Q: What does rev-vdW-DF2 give for rhombohedral sulfur ((112̄0) in-plane biaxial strain of -2.25%, no out-of-plane cell relaxation)?
A: The optical transition energy (median) is 4.548 eV, the energy relative to the unstrained structure is 3.077 meV per atom and the mean in-plane normal stress in the tension-positive convention is -0.935 GPa.

Task: estimate the r2SCAN result for CoMgNiZr [F4̄3m, no. 216].
Answer: average partial charge on magnesium by Bader partitioning 1.56 e, average partial charge on zirconium by Bader partitioning 1.35 e, average partial charge on cobalt by Bader partitioning -1.33 e and average partial charge on nickel by Bader partitioning -1.58 e

Q: What does HSE06 give for the tetragonal CdGeAs₂ (110)/tetragonal AlInP₂ (112) [zincblende (110)] interface (remark: not checked against measurements)?
A: The VBO (CdGeAs₂ − AlInP₂) is 0.67 eV and the CBO (CdGeAs₂ − AlInP₂) is -1.06 eV.

Task: estimate the r2SCAN+U result for Cu₃O₂Tl [F4̄3m, no. 216].
Answer: E_form -0.49 eV/atom